We ran HSE06 hybrid DFT on Ga2ScAl3N4P2 in Cm and found that its conventional cell volume is 343.9 Å³ and its number of formula units Z is 2.
When Co19O20 in P-1 is calculated with r2SCAN+U, the conventional cell volume is 381.4 Å³, the number of formula units Z is 1 and the volume per atom is 9.780 Å³.
When TaPbSe2 in P6_3/mmc is calculated with DFT (PBEsol), the conventional cell volume is 189.5 Å³ and the number of atoms in the cell is 8.
We ran DFT (PBEsol) on Fe3Zn3C in Pbcm and found that its conventional cell volume (Z = 4) is 303.0 Å³.
We ran r2SCAN meta-GGA on ScYAuAg in F-43m and found that its conventional cell volume is 344.4 Å³, its number of formula units Z is 4 and its volume per atom is 21.52 Å³.
We ran rMS-RPBEl on ordered Ga0.5Al0.5N in P4/mmm and found that its conventional cell volume (4 atoms) is 36.15 Å³.
When ZrSn2S5Se in P3m1 is calculated with r2SCAN+D3(BJ), the conventional cell volume (Z = 1) is 210.9 Å³.
We ran r2SCAN meta-GGA on Cu3Au2Sn in C2 and found that its conventional cell volume is 184.3 Å³, its number of atoms in the cell is 12 and its volume per atom is 15.36 Å³.
We ran AM05 on Zr2As2O in C2/m and found that its conventional cell volume (Z = 4) is 384.1 Å³.
When TiNbMoZn in P4mm is calculated with r2SCAN meta-GGA, the conventional cell volume is 64.02 Å³, the number of atoms in the cell is 4 and the volume per atom is 16.00 Å³.
When Li3V3O8 in R-3m is calculated with r2SCAN+U, the conventional cell volume (hexagonal axes, Z = 3) is 412.4 Å³ and the volume per atom is 9.820 Å³.
When BiSb5Te9 in P3m1 is calculated with PET-OMAD-S+D3(BJ) (machine-learned potential), the conventional cell volume (Z = 1) is 448.8 Å³.